orthorhombic V₆GaSi (space group Amm2) was studied in r2SCAN, where its energy above hull equals 49 meV/atom, its cohesive energy equals 4.79 eV/atom, its states at Fermi level equals 0.49 per eV per atom, its unenhanced Sommerfeld coefficient equals 9.28 mJ/(mol K²) and its density equals 6.33 g/cm³.
Within r²SCAN+rVV10, CmTe2 (space group P4/nmm) is found to have an energy above hull of 0.0 meV/atom, a cohesive energy of 4.39 eV/atom, a states at Fermi level of 0.16 per eV per atom, an unenhanced Sommerfeld coefficient of 0.45 ×10⁻⁴ k_B/K per atom, a density of 9.36 g/cm³ and a net moment of 0.00 μB per formula unit.
rhombohedral Ti₂Al₄C₅ (space group R-3m) was studied in r2SCAN, where its energy above hull equals 74 meV/atom, its cohesive energy equals 6.04 eV/atom, its states at Fermi level equals 0.18 per eV per atom, its unenhanced Sommerfeld coefficient equals 4.6 mJ/(mol K²) and its density equals 3.64 g/cm³.
Within r2SCAN, hexagonal Sc₃Ni₂PdGa₃ (space group P-62m) is found to have an energy above hull of 18 meV/atom, a cohesive energy of 4.51 eV/atom, a states at Fermi level of 0.60 per eV per atom, an unenhanced Sommerfeld coefficient of 12.69 mJ/(mol K²) and a density of 6.54 g/cm³.
Within r²SCAN+U, monoclinic TlCr₂SnO₈ (space group C2/m) is found to have an energy above hull of 91 meV/atom, a states at Fermi level of 0.23 per eV per atom, an unenhanced Sommerfeld coefficient of 6.6 mJ/(mol K²), a density of 4.78 g/cm³ and a formation energy with spin-orbit coupling of -1.627 eV/atom.
Within r2SCAN, tetragonal Nb₃Ge₂ (space group P4/mbm) is found to have an energy above hull of 42 meV/atom, a cohesive energy of 5.90 eV/atom, a states at Fermi level of 0.61 per eV per atom, an unenhanced Sommerfeld coefficient of 7.20 mJ/(mol K²) and a density of 8.42 g/cm³.
Within r2SCAN, V12IrGa3 (space group Pmmm) is found to have an energy above hull of 25 meV/atom, a cohesive energy of 4.81 eV/atom, a states at Fermi level of 1.06 per eV per atom, an unenhanced Sommerfeld coefficient of 40.0 mJ/(mol K²), a density of 7.80 g/cm³ and a formation energy with spin-orbit coupling of -0.327 eV/atom.
tetragonal YRhSi₃ (space group I4mm) was studied in r2SCAN, where its energy above hull equals 14 meV/atom, its cohesive energy equals 5.52 eV/atom, its states at Fermi level equals 0.29 per eV per atom, its unenhanced Sommerfeld coefficient equals 3.40 mJ/(mol K²) and its density equals 5.44 g/cm³.
Within r2SCAN, tetragonal RhPdAl₂ (space group P4/mmm) is found to have an energy above hull of 39 meV/atom, a cohesive energy of 5.19 eV/atom, a states at Fermi level of 0.27 per eV per atom, an unenhanced Sommerfeld coefficient of 2.52 mJ/(mol K²) and a density of 7.96 g/cm³.
tetragonal Y₅Pd₄Ag (space group P4/mmm) was studied in r2SCAN, where its energy above hull equals 29 meV/atom, its cohesive energy equals 4.76 eV/atom, its states at Fermi level equals 0.60 per eV per atom, its unenhanced Sommerfeld coefficient equals 14.2 mJ/(mol K²) and its density equals 7.42 g/cm³.
Within r²SCAN+rVV10, orthorhombic CeNpPO (space group Cmc2₁) is found to have an energy above hull of 162 meV/atom, a cohesive energy of 6.06 eV/atom, a states at Fermi level of 0.90 per eV per atom, an unenhanced Sommerfeld coefficient of 8.48 mJ/(mol K²), a density of 7.71 g/cm³ and a formation energy with spin-orbit coupling of -2.114 eV/atom.
Within r2SCAN, orthorhombic La₂CuN (space group Cmcm) is found to have an energy above hull of 73 meV/atom, a cohesive energy of 4.92 eV/atom, a states at Fermi level of 0.48 per eV per atom, an unenhanced Sommerfeld coefficient of 4.52 mJ/(mol K²) and a density of 6.89 g/cm³.
Within r2SCAN, tetragonal Ta₄Mo₅ (space group I4/mmm) is found to have an energy above hull of 79 meV/atom, a cohesive energy of 6.78 eV/atom, a states at Fermi level of 0.51 per eV per atom, an unenhanced Sommerfeld coefficient of 10.80 mJ/(mol K²), a density of 13.4 g/cm³ and a formation energy with spin-orbit coupling of -0.124 eV/atom.
Within r2SCAN, monoclinic CeEr₂YN₄ (space group P2/m) is found to have an energy above hull of 23 meV/atom, a states at Fermi level of 0.40 per eV per atom, an unenhanced Sommerfeld coefficient of 7.44 mJ/(mol K²), a density of 8.74 g/cm³ and a net moment without the 4f moments of Er of 0.00 μB per formula unit.
Ta5Ru6Sn (space group P2/m) was studied in r2SCAN, where its energy above hull equals 42 meV/atom, its cohesive energy equals 7.11 eV/atom, its states at Fermi level equals 0.54 per eV per atom, its unenhanced Sommerfeld coefficient equals 15.4 mJ/(mol K²), its density equals 14.28 g/cm³ and its formation energy with spin-orbit coupling equals -0.378 eV/atom.
Within r2SCAN, tetragonal MgZrAu₂ (space group P4/mmm) is found to have an energy above hull of 50 meV/atom, a cohesive energy of 4.16 eV/atom, a states at Fermi level of 0.48 per eV per atom, an unenhanced Sommerfeld coefficient of 4.48 mJ/(mol K²), a density of 11.35 g/cm³ and a formation energy with spin-orbit coupling of -0.616 eV/atom.
Within r2SCAN, orthorhombic La₂PdGe₃ (space group Fmmm) is found to have an energy above hull of 0.0 meV/atom, a cohesive energy of 4.91 eV/atom, a states at Fermi level of 0.58 per eV per atom, an unenhanced Sommerfeld coefficient of 8.16 mJ/(mol K²) and a density of 7.17 g/cm³.
MgTaMn4 (space group F-43m) was studied in r2SCAN, where its energy above hull equals 136 meV/atom, its cohesive energy equals 3.67 eV/atom, its states at Fermi level equals 0.52 per eV per atom, its unenhanced Sommerfeld coefficient equals 7.32 mJ/(mol K²), its density equals 8.29 g/cm³ and its formation energy with spin-orbit coupling equals 0.089 eV/atom.
ErPdPb (space group P-62m) was studied in r2SCAN (remark: 4f levels left out), where its energy above hull equals 0.0 meV/atom, its states at Fermi level equals 0.29 per eV per atom, its unenhanced Sommerfeld coefficient equals 2.04 mJ/(mol K²), its density equals 12.06 g/cm³ and its formation energy with spin-orbit coupling equals -0.806 eV/atom.
orthorhombic Y₃CBi (space group Cmmm) was studied in r2SCAN, where its energy above hull equals 0.0 meV/atom, its cohesive energy equals 5.16 eV/atom, its states at Fermi level equals 0.50 per eV per atom, its unenhanced Sommerfeld coefficient equals 5.85 mJ/(mol K²), its density equals 6.66 g/cm³ and its formation energy with spin-orbit coupling equals -0.686 eV/atom.
Within r2SCAN, tetragonal Ba₂Au₅In₃ (space group P-4m2) is found to have an energy above hull of 87 meV/atom, a cohesive energy of 3.40 eV/atom, a states at Fermi level of 0.34 per eV per atom, an unenhanced Sommerfeld coefficient of 8.0 mJ/(mol K²), a density of 10.18 g/cm³ and a formation energy with spin-orbit coupling of -0.562 eV/atom.
Sr2Pd2Al (space group C2/c) was studied in r2SCAN, where its energy above hull equals 0.0 meV/atom, its cohesive energy equals 3.77 eV/atom, its states at Fermi level equals 0.24 per eV per atom, its unenhanced Sommerfeld coefficient equals 2.85 mJ/(mol K²) and its density equals 5.65 g/cm³.
Within r2SCAN, monoclinic Ba₄IrSn (space group C2/c) is found to have an energy above hull of 88 meV/atom, a cohesive energy of 3.52 eV/atom, a states at Fermi level of 0.40 per eV per atom, an unenhanced Sommerfeld coefficient of 5.64 mJ/(mol K²), a density of 5.96 g/cm³ and a formation energy with spin-orbit coupling of -0.412 eV/atom.
orthorhombic Ca₃Rh₄Sb₄ (space group Immm) was studied in r2SCAN, where its energy above hull equals 65 meV/atom, its cohesive energy equals 4.28 eV/atom, its states at Fermi level equals 0.66 per eV per atom, its unenhanced Sommerfeld coefficient equals 17.2 mJ/(mol K²), its density equals 7.32 g/cm³ and its formation energy with spin-orbit coupling equals -0.803 eV/atom.
Within r2SCAN, monoclinic La₈PdAl₂ (space group C2/m) is found to have an energy above hull of 30 meV/atom, a cohesive energy of 4.20 eV/atom, a states at Fermi level of 0.84 per eV per atom, an unenhanced Sommerfeld coefficient of 21.9 mJ/(mol K²) and a density of 6.19 g/cm³.
Within r2SCAN, CaPdZn2Si (space group Imm2) is found to have an energy above hull of 60 meV/atom, a cohesive energy of 3.26 eV/atom, a states at Fermi level of 0.46 per eV per atom, an unenhanced Sommerfeld coefficient of 5.40 mJ/(mol K²) and a density of 5.64 g/cm³.
Within r2SCAN, tetragonal Au₂TiAl (space group P4/mmm) is found to have an energy above hull of 63 meV/atom, a cohesive energy of 4.22 eV/atom, a states at Fermi level of 0.47 per eV per atom, an unenhanced Sommerfeld coefficient of 4.44 mJ/(mol K²), a density of 11.81 g/cm³ and a formation energy with spin-orbit coupling of -0.470 eV/atom.
Within r²SCAN+rVV10, orthorhombic LaBi₂ (space group Cmcm) is found to have an energy above hull of 11 meV/atom, a cohesive energy of 3.98 eV/atom, a states at Fermi level of 0.43 per eV per atom, an unenhanced Sommerfeld coefficient of 3.06 mJ/(mol K²), a density of 9.68 g/cm³ and a formation energy with spin-orbit coupling of -0.883 eV/atom.
tetragonal Ta₄RhSi (space group P4/mcc) was studied in r2SCAN, where its energy above hull equals 98 meV/atom, its cohesive energy equals 7.41 eV/atom, its states at Fermi level equals 1.01 per eV per atom, its unenhanced Sommerfeld coefficient equals 14.28 mJ/(mol K²), its density equals 14.25 g/cm³ and its formation energy with spin-orbit coupling equals -0.440 eV/atom.
Within r2SCAN, Ca4Rh2Ag (space group I4/mmm) is found to have an energy above hull of 102 meV/atom, a cohesive energy of 3.41 eV/atom, a states at Fermi level of 0.47 per eV per atom, an unenhanced Sommerfeld coefficient of 7.70 mJ/(mol K²) and a density of 4.63 g/cm³.
tetragonal CaCu₂Ga₂ (space group I4/mmm) was studied in r2SCAN, where its energy above hull equals 61 meV/atom, its cohesive energy equals 3.41 eV/atom, its states at Fermi level equals 0.41 per eV per atom, its unenhanced Sommerfeld coefficient equals 4.85 mJ/(mol K²) and its density equals 5.83 g/cm³.
Rb2CoBeH6 (space group P-3m1) was studied in r2SCAN, where its energy above hull equals 0.0 meV/atom, its cohesive energy equals 2.68 eV/atom, its states at Fermi level equals 0.17 per eV per atom, its unenhanced Sommerfeld coefficient equals 4.0 mJ/(mol K²) and its density equals 3.22 g/cm³.